## CaRhGa (space group No. 129)
r²SCAN results
σ_abs/V for a small spherical nanoparticle in water at λ = 400–700 nm: 22 μm²/μm³
σ_abs/V for a small spherical nanoparticle in water at λ = 700–1350 nm: 5.3 μm²/μm³

## Ir4Pt (space group No. 71)
r²SCAN results
σ_abs/V for a small spherical nanoparticle in water at λ = 400–700 nm: 7.4 μm²/μm³
σ_abs/V for a small spherical nanoparticle in water at λ = 700–1350 nm: 1.7 μm²/μm³

## VCrRuAl (space group No. 216)
r²SCAN results
σ_abs/V for a small spherical nanoparticle in water at λ = 400–700 nm: 7.7 μm²/μm³
σ_abs/V for a small spherical nanoparticle in water at λ = 700–1350 nm: 3.6 μm²/μm³

## Nb3V4Sn2 (space group P-3m1)
r²SCAN results
σ_abs/V for a small spherical nanoparticle in water at λ = 400–700 nm: 8.2 μm²/μm³
σ_abs/V for a small spherical nanoparticle in water at λ = 700–1350 nm: 3.6 μm²/μm³